Computed values

In12GaBi3 in P4/mmm
functional: r²SCAN
calculated band-gap energy (incl. SOC): 0.00 eV

Ag9Au2Sn in P4/mmm
functional: r²SCAN
calculated band-gap energy (incl. SOC): 0.00 eV

Au2InSb in P-6m2, no. 187
functional: HSE
calculated band-gap energy (incl. SOC): 0.00 eV

(NSF3)15(NTeF3) in Cm, no. 8
functional: HSE06+D3
calculated band-gap energy (incl. SOC): 3.82 eV
crystal density: 2.28 g/cm^3
formation energy ΔE_cp relative to the most competing phases: 515 meV per atom

Au2NiAl in P4mm, no. 99
functional: r²SCAN
calculated band-gap energy (incl. SOC): 0.00 eV

Ni2Pt6Al in C2/m, no. 12
functional: r²SCAN
calculated band-gap energy (incl. SOC): 0.00 eV

Ca3Fe5Sn3O16 in Pm, no. 6
functional: r²SCAN+U
calculated band-gap energy (incl. SOC): 0.00 eV

TiVW2 in F-43m
functional: r²SCAN
calculated band-gap energy (incl. SOC): 0.00 eV

Pt2RhSb in Cmmm, no. 65
functional: r²SCAN
calculated band-gap energy (incl. SOC): 0.00 eV

Au3GaAl in Pmmn, no. 59
functional: r²SCAN
calculated band-gap energy (incl. SOC): 0.00 eV

SrAu2Ga2Sn in P-3m1, no. 164
functional: r²SCAN
calculated band-gap energy (incl. SOC): 0.00 eV

Pb4Zr3TiO12 in Pm
functional: HSE
calculated band-gap energy (incl. SOC): 3.65 eV
crystal density: 7.88 g/cm^3

MgNiSn2 in Cmcm
functional: r²SCAN
calculated band-gap energy (incl. SOC): 0.00 eV

MoNiIr in P21/m
functional: r²SCAN
calculated band-gap energy (incl. SOC): 0.00 eV

HfRu4Al3 in Pmmm
functional: r²SCAN
calculated band-gap energy (incl. SOC): 0.00 eV

MgPtSbO6 in P-31c, no. 163
functional: r²SCAN
calculated band-gap energy (incl. SOC): 0.00 eV

GeSe0.208S1.792 in Fdd2, random alloy
functional: HSE
calculated band-gap energy (incl. SOC): 3.16 eV

NbWNi6 in Pmm2
functional: r²SCAN
calculated band-gap energy (incl. SOC): 0.00 eV

Li2MnSbSe4 in P2/m
functional: r²SCAN
calculated band-gap energy (incl. SOC): 0.00 eV

Ir5Zn2SiB2 in P4/mbm, no. 127
functional: r²SCAN
calculated band-gap energy (incl. SOC): 0.00 eV

Ba8RhAs3Cl4 in R-3m, no. 166
functional: HSE
calculated band-gap energy (incl. SOC): 1.80 eV

ScMgPt2 in Fm-3m
functional: r²SCAN
calculated band-gap energy (incl. SOC): 0.00 eV

Zn16Sn15TeO48 in P1
functional: r²SCANh
calculated band-gap energy (incl. SOC): 1.68 eV
crystal density: 6.89 g/cm^3
formation energy ΔE_cp relative to the most competing phases: 50 meV per atom

Sc2SnO2 in I4/mmm, no. 139
functional: HSE
calculated band-gap energy (incl. SOC): 0.00 eV

Pd3Pt12Cu in P4/mmm
functional: r²SCAN
calculated band-gap energy (incl. SOC): 0.00 eV

Sn0.929Hf0.071O2 in P42/mnm, no. 136, disordered solid solution
functional: HSE
calculated band-gap energy (incl. SOC): 3.07 eV
calculated bowing constant of the band gap: -0.32 eV

Ta2NbTe6 in C2/m, no. 12
functional: r²SCAN+rVV10
calculated band-gap energy (incl. SOC): 0.00 eV

La2ScPt7P3 in I-4m2, no. 119
functional: HSE
calculated band-gap energy (incl. SOC): 0.00 eV

SrAuIn6 in P4/mmm, no. 123
functional: r²SCAN
calculated band-gap energy (incl. SOC): 0.00 eV

Sr2NiBiN in P4/mmm, no. 123
functional: HSE
calculated band-gap energy (incl. SOC): 0.00 eV

K4PaNp3S8 in R-3m, no. 166
functional: r²SCAN+rVV10
calculated band-gap energy (incl. SOC): 0.00 eV

Pt6ZnIn in P4/mmm, no. 123
functional: r²SCAN
calculated band-gap energy (incl. SOC): 0.00 eV